PET-OMAD-S (machine-learned potential) predicts that monoclinic Na (sodium) in C2/m has an energy relative to the body-centred cubic (bcc) structure of -1.35 meV atom⁻¹.